DFT results

compound & space group & case & method & remark & result \\
\hline
D019 InTi3 & - & lead at the indium position, 1/6 substitution & PBEsol & - & density of electronic states g(E) within roughly 0.4 eV on either side of the Fermi level 1.209 states/eV per atom \\
GaCu2AuS4 & I-42m & neutral native sulfur interstitial, periodic cell with 32 atoms & HSE06 & - & density of electronic states g(E) within roughly 0.4 eV on either side of the Fermi level 0.395 states/eV per atom \\
B1 ScS & - & - & HSE06 & - & density of electronic states g(E) within roughly 0.4 eV on either side of the Fermi level 0.457 states/eV per atom \\
CdAlAg10 & C2/m & - & r2SCAN & - & density of electronic states g(E) within roughly 0.4 eV on either side of the Fermi level 0.267 states/eV per atom \\
U3O8 & Cmmm & +2.25% (010) biaxial strain, out-of-plane dimension fixed & PBEsol & doubtful & density of electronic states g(E) within roughly 0.4 eV on either side of the Fermi level 0.937 states/eV per atom; spin polarization near the Fermi level 71.41 % \\
rock salt LaSb & Fm-3m & neutral hydrogen interstitial, periodic cell with 32 atoms & v2-sregTM & - & density of electronic states g(E) within roughly 0.4 eV on either side of the Fermi level 0.291 states/eV per atom \\
CoTi5 & P6_3/mmc & neutral titanium vacancy defect (12-fold site), periodic cell with 36 atoms & r²SCAN+rVV10 & doubtful: the average over energy may be far from the value at the Fermi level itself, and can even change the other way & density of electronic states g(E) within roughly 0.4 eV on either side of the Fermi level 1.124 states/eV per atom \\
WTaN2 & P31m & - & PBEsol & doubtful & density of electronic states g(E) within roughly 0.4 eV on either side of the Fermi level 0.513 states/eV per atom \\
HfZrSe3Te & P-3m1 & - & r2SCAN & - & density of electronic states g(E) within roughly 0.4 eV on either side of the Fermi level 0.185 states/eV per atom \\
NiCrMg6O8 & P4/mmm & neutral oxygen vacancy defect (next to 1 Cr, 4 Mg and 1 Ni), periodic cell with 32 atoms & PBEsol & - & density of electronic states g(E) within roughly 0.4 eV on either side of the Fermi level 0.167 states/eV per atom; spin polarization near the Fermi level -19.07 %; cell spin magnetic moment 9.129 μ_B; maximum spin magnetic moment on a single atom 3.030 μ_B \\
Al5Mn2 & R-3m & chromium at the manganese position, 1/8 substitution & HISS & - & density of electronic states g(E) within roughly 0.4 eV on either side of the Fermi level 0.265 states/eV per atom \\
LaIrSb & P31m & - & HSE06 & - & density of electronic states g(E) within roughly 0.4 eV on either side of the Fermi level 0.432 states/eV per atom \\
ZnNi5P & P4/mmm & - & HISS & - & density of electronic states g(E) within roughly 0.4 eV on either side of the Fermi level 0.451 states/eV per atom \\
Au6In5 & C2/m & -4.5% uniaxial strain along [100] & PBEsol & - & density of electronic states g(E) within roughly 0.4 eV on either side of the Fermi level 0.329 states/eV per atom; total energy per atom referenced to zero strain 9.771 meV atom⁻¹; uniaxial tensile stress (negative in compression) -3.520 GPa \\
Al9Pt2Sr & P6/mmm & - & r2SCAN & - & density of electronic states g(E) within roughly 0.4 eV on either side of the Fermi level 0.343 states/eV per atom \\
Ir2TaMg & P4/mmm & neutral tantalum vacancy defect, periodic cell with 32 atoms & SCAN & - & density of electronic states g(E) within roughly 0.4 eV on either side of the Fermi level 0.386 states/eV per atom \\